First-principles data

HfRbSe3Tl (P21/m) by full matrix elements in PBEsol, on HSE06's bands → mobility of holes computed using the full matrix elements 32 cm²/(V s)